Calculated properties

trigonal W<sub>2</sub>SSe<sub>3</sub> (space group P-3m1, trigonal) was studied in rVV10, where its unit cell volume equals 249.5 Å³, its number of formula units Z equals 2 and its volume per atom equals 20.79 Å³.
Within r²SCAN, rhombohedral In<sub>2</sub>ZnSe<sub>3</sub> (space group R3m, rhombohedral) is found to have a unit cell volume (hexagonal axes, Z = 3) of 508.0 Å³ and a volume per atom of 28.22 Å³.
Within r²SCAN, ZnGa7Te8 (space group R3m) is found to have a unit cell volume (hexagonal axes) of 1478 Å³, a number of formula units Z of 3 and a volume per atom of 30.80 Å³.
Within r²SCAN+rVV10, tetragonal SrTe<sub>2</sub> (space group I4/mcm, tetragonal) is found to have a unit cell volume of 415.1 Å³ and a number of atoms in the cell of 12.
tetragonal Sn<sub>3</sub>Mg (space group P4/mmm, tetragonal) was studied in DFT-LDA, where its unit cell volume equals 97.11 Å³ and its number of atoms in the cell equals 4.
monoclinic VCs<sub>4</sub>O<sub>4</sub> (space group C2/c, monoclinic) was studied in PBE+U, where its unit cell volume equals 931.7 Å³, its number of atoms in the cell equals 36 and its volume per atom equals 25.88 Å³.
Within PET-OMat-S (machine-learned potential), monoclinic Zn<sub>2</sub>MgO<sub>3</sub> (space group Cm, monoclinic) is found to have a unit cell volume of 296.3 Å³ and a number of atoms in the cell of 24.
Within BEEF-vdW, tetragonal TaZrN (space group P4/nmm, tetragonal) is found to have a unit cell volume of 87.95 Å³ and a number of formula units Z of 2.
orthorhombic Al<sub>2</sub>InSbAs<sub>2</sub> (space group Imm2, orthorhombic) was studied in PET-OMat-S (machine-learned potential), where its unit cell volume equals 330.0 Å³, its number of formula units Z equals 2 and its volume per atom equals 27.50 Å³.
monoclinic Sb<sub>2</sub>O<sub>3</sub> (space group C2/m, monoclinic) was studied in r²SCAN+rVV10, where its unit cell volume equals 346.2 Å³ and its number of atoms in the cell equals 20.
Within r²SCAN, monoclinic PtRh<sub>6</sub>Co (space group C2/m, monoclinic) is found to have a unit cell volume (Z = 2) of 218.7 Å³.
Within GGA-PBE, orthorhombic MoW<sub>2</sub>O<sub>9</sub> (space group Cmmm, orthorhombic) is found to have a unit cell volume of 364.1 Å³ and a number of atoms in the cell of 24.
Within r²SCAN+rVV10, 1T-PdSe<sub>2</sub> is found to have a unit cell volume (Z = 1) of 59.83 Å³ and a volume per atom of 19.94 Å³.
Within r²SCAN, tetragonal Ta<sub>2</sub>MgF<sub>12</sub> (space group I4<sub>1</sub>/amd, tetragonal) is found to have a unit cell volume (Z = 4) of 996.0 Å³.
Within GGA-PBE, rock-salt ZrN (space group Fm-3m) is found to have a unit cell volume of 96.34 Å³, a number of formula units Z of 4 and a volume per atom of 12.04 Å³.
monoclinic Pt<sub>6</sub>PdNiGe<sub>4</sub> (space group Pm, monoclinic) was studied in GGA-PBEsol, where its unit cell volume equals 179.6 Å³, its number of formula units Z equals 1 and its volume per atom equals 14.97 Å³.
Within GGA-PBEsol, hexagonal Ti<sub>2</sub>Si (space group P6<sub>3</sub>/mmc, hexagonal) is found to have a unit cell volume of 87.92 Å³ and a number of formula units Z of 2.
tetragonal InNi<sub>2</sub>Mg (space group P4/mmm, tetragonal) was studied in r²SCAN, where its unit cell volume equals 57.48 Å³ and its number of atoms in the cell equals 4.
rhombohedral Rh<sub>3</sub>GdSi<sub>7</sub> (space group R-3c, rhombohedral) was studied in PBE+U, where its unit cell volume (hexagonal axes, Z = 6) equals 1014 Å³.
β-Si<sub>3</sub>N<sub>4</sub> (space group P6<sub>3</sub>/m, hexagonal) was studied in GGA-PBEsol, where its unit cell volume equals 147.9 Å³ and its number of formula units Z equals 2.
NaLiZnS2 (space group P3m1) was studied in r²SCAN, where its unit cell volume equals 90.95 Å³ and its number of atoms in the cell equals 5.
Within PBEsol+D3(BJ), monoclinic GeP (space group C2/m, monoclinic) is found to have a unit cell volume (Z = 4) of 161.0 Å³.
NdOI (space group P4/nmm) was studied in rVV10, where its unit cell volume equals 152.7 Å³ and its number of atoms in the cell equals 6.
SnSe2 (space group R-3m) was studied in rev-vdW-DF2, where its unit cell volume (hexagonal axes, 9 atoms) equals 242.5 Å³.